Simulation summary

AlO₄V (C2/m, monoclinic) by r2SCAN meta-GGA → heat of formation -2.83 eV/atom
Cs2NaGaP2 (Ibam) by vdW-DF3-opt2 → net magnetic moment μ 0.00 Bohr magnetons per atom